crystal	symmetry	functional	D(E_F) [per eV per atom]
Al6GaAg	P4/mmm	DFT-r2SCAN	0.40